Simulation summary

Calculations on La2MgIn (space group P4/mmm, tetragonal) with r²SCAN yield an absorption cross section per unit volume of a small sphere in water from 400 to 700 nm of 18 μm²/μm³ and an absorption cross section per unit volume of a small sphere in water from 700 to 1350 nm of 4.4 μm²/μm³. Calculations on Ca2Ni2Al3 (space group C2/m, monoclinic) with r²SCAN yield an absorption cross section per unit volume of a small sphere in water from 400 to 700 nm of 21 μm²/μm³ and an absorption cross section per unit volume of a small sphere in water from 700 to 1350 nm of 6.9 μm²/μm³. With r²SCAN, we obtain for Sc5PS5 (space group C2/m, monoclinic) an absorption cross section per unit volume of a small sphere in water from 400 to 700 nm of 6.4 μm²/μm³ and an absorption cross section per unit volume of a small sphere in water from 700 to 1350 nm of 22 μm²/μm³. Calculations on MnNiSb2 (space group P-3m1, trigonal) with r²SCAN yield an absorption cross section per unit volume of a small sphere in water from 400 to 700 nm of 17 μm²/μm³ and an absorption cross section per unit volume of a small sphere in water from 700 to 1350 nm of 4.9 μm²/μm³. Calculations on Sr3InP (space group C2/m, monoclinic) with r2SCAN+rVV10 yield an absorption cross section per unit volume of a small sphere in water from 400 to 700 nm of 21 μm²/μm³ and an absorption cross section per unit volume of a small sphere in water from 700 to 1350 nm of 6.3 μm²/μm³. Calculations on Sc3Ni2Zn4 (space group C2/m, monoclinic) with r²SCAN yield an absorption cross section per unit volume of a small sphere in water from 400 to 700 nm of 19 μm²/μm³ and an absorption cross section per unit volume of a small sphere in water from 700 to 1350 nm of 4.8 μm²/μm³. Calculations on Sr3Cu4Sn4 (space group I-43m) with r²SCAN yield an absorption cross section per unit volume of a small sphere in water from 400 to 700 nm of 22 μm²/μm³ and an absorption cross section per unit volume of a small sphere in water from 700 to 1350 nm of 6.2 μm²/μm³. With r²SCAN, we obtain for La2Cu7Al (space group P-4m2, tetragonal) an absorption cross section per unit volume of a small sphere in water from 400 to 700 nm of 22 μm²/μm³ and an absorption cross section per unit volume of a small sphere in water from 700 to 1350 nm of 3.8 μm²/μm³. Calculations on Sr2Au3Al (space group Pmm2, orthorhombic) with r²SCAN yield an absorption cross section per unit volume of a small sphere in water from 400 to 700 nm of 30 μm²/μm³ and an absorption cross section per unit volume of a small sphere in water from 700 to 1350 nm of 8.9 μm²/μm³. With r²SCAN, we obtain for LaMgIn5 (space group P4/mmm, tetragonal) an absorption cross section per unit volume of a small sphere in water from 400 to 700 nm of 17 μm²/μm³ and an absorption cross section per unit volume of a small sphere in water from 700 to 1350 nm of 2.8 μm²/μm³. With r2SCAN+rVV10, we obtain for Ba3Pd4Sb4 (space group C2/m) an absorption cross section per unit volume of a small sphere in water from 400 to 700 nm of 21 μm²/μm³ and an absorption cross section per unit volume of a small sphere in water from 700 to 1350 nm of 8.9 μm²/μm³. With r²SCAN, we obtain for La4Co2Pd (space group I-42d, tetragonal) an absorption cross section per unit volume of a small sphere in water from 400 to 700 nm of 14 μm²/μm³ and an absorption cross section per unit volume of a small sphere in water from 700 to 1350 nm of 3.7 μm²/μm³.